Simulation summary

crystal; symmetry; functional; formation energy relative to the convex hull [meV per atom]; cohesive energy Ec [eV atom⁻¹]; DOS at EF [per eV per atom]; unrenormalised electronic heat capacity coefficient [mJ/(mol K²)]; calculated density [g cm⁻³]; formation energy E_f calculated with spin–orbit coupling (SOC) [eV atom⁻¹]
Pd5PtY6; Cmmm; r2SCAN meta-GGA; 39; 5.20; 0.58; 16.4; 8.17; -0.954
LaOSe2Te; P4/nmm; r2SCAN meta-GGA; 0.0; 4.55; 0.14; 1.70; 6.10; -1.725